formula	symmetry	theory	result
rhombohedral Mg2SiO4	R-3	HSE06	unit cell volume (hexagonal axes) 1571 Å³; number of formula units Z 18; volume per atom 12.47 Å³
hexagonal WSi2	-	PW91	conventional cell volume (Z = 3) 123.2 Å³
high quartz (SiO2)	-	PET-MAD-S 1.6+D3(BJ) (machine-learned potential)	volume of the conventional unit cell (9 atoms) 122.3 Å³; volume per atom 13.59 Å³
tetragonal MgTi2Ir3	P4/mmm	PBEsol	unit-cell volume 88.66 Å³; number of atoms in the cell 6
orthorhombic V4C3O	Cmmm	PBEsol	cell volume V (16 atoms) 141.4 Å³; volume per atom 8.839 Å³
cinnabar (HgS)	P3221	PET-OMAD-S+D3(BJ) (machine-learned potential)	cell volume 129.1 Å³; number of atoms in the cell 6
monoclinic Mg2In8Sn	C2/m	r2SCAN	unit cell volume 576.6 Å³; number of atoms in the cell 22
tetragonal Sr2MgO2Cl2	I4/mmm	r²SCAN+rVV10	unit cell volume (Z = 2) 247.4 Å³
ZnSiN2	R-3m	r2SCAN	unit-cell volume (hexagonal axes, Z = 3) 102.4 Å³
orthorhombic Ca3InSb3	Pnma	r2SCAN	unit-cell volume (Z = 4) 868.6 Å³; volume per atom 31.02 Å³
SrSnAs	P21/m	HSE06	volume of the conventional unit cell 175.5 Å³; number of formula units Z 2
NiAgF4	Cmmm	vdW-DF-C09	unit cell volume (12 atoms) 154.4 Å³
trigonal In2Al4PAs5	P3m1	PET-OMat-S (machine-learned potential)	unit cell volume (Z = 1) 240.0 Å³
SrYPd2Bi3	Pm	r2SCAN	unit cell volume 1907 Å³; number of formula units Z 10
triclinic Hf2Zr4Ga3O3	P1	PBEsol	unit cell volume (Z = 1) 184.7 Å³
orthorhombic Pd3S	Cmcm	r²SCAN+D3(BJ)	unit cell volume 246.1 Å³; number of formula units Z 4
orthorhombic MnGeO3	Pbca	rev-vdW-DF2	unit cell volume (Z = 16) 985.6 Å³
trigonal Ga2NAs	P3m1	PBE	unit cell volume (Z = 1) 69.57 Å³; volume per atom 17.39 Å³
rhombohedral Pb3HgSTe3	R3m	PBEsol	conventional cell volume (hexagonal axes, Z = 3) 713.4 Å³
triclinic Pt14CuGe	P-1	r2SCAN	unit-cell volume 240.8 Å³; number of formula units Z 1; volume per atom 15.05 Å³
monoclinic Al2In3GaN6	Cm	PBEsol	conventional cell volume 309.9 Å³; number of formula units Z 2; volume per atom 12.91 Å³
V2TaNbO8	Pm	LDA	volume of the unit cell 126.1 Å³; number of atoms in the cell 12; volume per atom 10.51 Å³
tetragonal HfRh2Ni	P4/mmm	r2SCAN	unit cell volume (Z = 1) 57.11 Å³
tetragonal LaMnNiGe2	I-4m2	r2SCAN	unit cell volume (Z = 2) 184.0 Å³; volume per atom 18.40 Å³